Calculated properties

We ran LDA on VPd2Pt [P4/mmm] and found that its lowest optical phonon frequency at Γ (imaginary shown as negative) is 125.2 cm⁻¹. We ran MACE-MPA-0 (machine-learned potential) on YAl2 [P6/mmm] (+2% biaxial strain in the (0001) plane) and found that its lowest optical phonon frequency at Γ (imaginary shown as negative) is 148.0 cm⁻¹. We ran MACE-MPA-0 (machine-learned potential) on ordered SrHf0.5Zr0.5P2 [P2/m] and found that its lowest optical phonon frequency at Γ (imaginary shown as negative) is 84.98 cm⁻¹. We ran r²SCAN on AuAlS2 [C2/c] (-0.75% biaxial strain in the (001) plane) and found that its lowest optical phonon frequency at Γ (imaginary shown as negative) is 55.50 cm⁻¹, its mean electronic dielectric constant ε_∞ is 7.697 and its direction-averaged n(0) is 2.774. When CdSnSeTe [R-3m] is calculated with PBEsol, the lowest optical phonon frequency at Γ (imaginary shown as negative) is 41.84 cm⁻¹. As measured, unstrained LaNbO4 (fergusonite, C2/c) has a refractive index of 2.187 (single crystal, greatest principal value). We ran PBEsol on LaNbO4 [I41/a] (-3% uniaxial strain along [001]) and found that its lowest optical phonon frequency at Γ (imaginary shown as negative) is 86.37 cm⁻¹, its mean electronic dielectric constant ε_∞ is 4.844, its direction-averaged n(0) is 2.201 and its birefringence (n_e − n_o) is -0.063. We ran PET-OMat-S (machine-learned potential) on YScCdAg [F-43m] and found that its lowest optical phonon frequency at Γ (imaginary shown as negative) is 68.12 cm⁻¹. As measured, ZrO2 (phase not stated) has an electronic permittivity of 4.8 (from refractive index squared) and a refractive index of 2.2 (at 633 nm). When ZrO2 [C2/m] is calculated with r²SCAN, the lowest optical phonon frequency at Γ (imaginary shown as negative) is 98.77 cm⁻¹, the mean electronic dielectric constant ε_∞ is 4.009 and the direction-averaged n(0) is 2.002. We ran PET-OMAD-S (machine-learned potential) on YMoN3 [Cmcm] and found that its lowest optical phonon frequency at Γ (imaginary shown as negative) is 89.15 cm⁻¹, its isotropic average of the lattice thermal conductivity tensor at 300 K is 13.86 W/(m·K) and its κ_l,avg (300 K, no isotope scattering) is 14.07 W/(m·K). We ran BEEF-vdW on Nb2RuNi [P4/mmm] and found that its lowest optical phonon frequency at Γ (imaginary shown as negative) is 125.3 cm⁻¹. When CsPbI3 [Cmcm] is calculated with HSE06, the lowest optical phonon frequency at Γ (imaginary shown as negative) is 21.20 cm⁻¹. When In5GaAs2Sb4 [C2] (+4.5% biaxial strain in the (001) plane) is calculated with SOGGA, the lowest optical phonon frequency at Γ (imaginary shown as negative) is 39.66 cm⁻¹.